| formula | space group | method | result |
|---|---|---|---|
| Sr3Al2ZrO9 | P-3m1 | DFT-r2SCAN | unit cell volume (Z = 1) 180.0 Å³ |
| hexagonal SnFe3Ge2 | P6/mmm, No. 191 | r2SCAN+rVV10 | unit cell volume 93.21 Å³; number of atoms in the cell 6 |
| LaEuHf3N5 | R3m | DFT-r2SCAN | unit cell volume (hexagonal axes, Z = 3) 405.0 Å³ |
| Rb2Li2PaTe4 | C2/m | r2SCAN+rVV10 | unit cell volume 605.9 Å³; number of atoms in the cell 18; volume per atom 33.66 Å³ |
| triclinic BaUO2Br6 | P1, No. 1 | DFT-r2SCAN | unit cell volume 335.0 Å³; number of atoms in the cell 10; volume per atom 33.50 Å³ |
| monoclinic In4BP5 | Cm, No. 8 | SevenNet-0 (machine-learned potential) | unit cell volume (Z = 2) 452.4 Å³; volume per atom 22.62 Å³ |
| tetragonal AgBS2 | I-42d, No. 122 | DFT-PBEsol | unit cell volume (Z = 4) 250.6 Å³; volume per atom 15.66 Å³ |
| orthorhombic Ta3MnRu4 | Pmmm, No. 47 | DFT-r2SCAN | unit cell volume (8 atoms) 122.4 Å³ |
| NiAgCu2 | P2/m | SCAN | unit cell volume 49.95 Å³; number of atoms in the cell 4 |
| cubic perovskite PbZrO3 | - | DFT-r2SCAN | unit cell volume (5 atoms) 72.05 Å³ |
| SiO2 | Pna21 | DFT-PBEsol | unit cell volume 180.7 Å³; number of atoms in the cell 12; volume per atom 15.06 Å³ |
| cubic Nb2VMo | Fm-3m, No. 225 | BEEF-vdW | unit cell volume 262.6 Å³; number of formula units Z 4 |
| trigonal Zn6TeS5 | P31m, No. 157 | Stillinger-Weber (force field) | unit cell volume (Z = 1) 256.1 Å³; volume per atom 21.35 Å³ |
| rhombohedral Sn5SSe2Te2 | R3m, No. 160 | DFT-HSE06 | unit cell volume (hexagonal axes) 872.0 Å³; number of formula units Z 3 |
| tetragonal Zr4FeNi | I422, No. 97 | DFT-r2SCAN | unit cell volume (Z = 2) 224.5 Å³; volume per atom 18.71 Å³ |
| BaPdAgAu | R3m | DFT-r2SCAN | unit cell volume (hexagonal axes, 12 atoms) 309.4 Å³; volume per atom 25.78 Å³ |